Computed values

With r2SCAN+rVV10, we obtain for MgInGaTe4 [I-4] (calculated at 600 K) a percentage ratio of third-order to harmonic forces under classical thermal sampling of 28, a percent 4-phonon contribution to τ⁻¹ of heat-carrying phonons of 15 and a 100 × κC/(κP + κC) of 4.